r²SCAN+rVV10 run on monoclinic MnSnSe₄ [P2/m, no. 10] finished: stiffness coefficient c46 = -0.3 GPa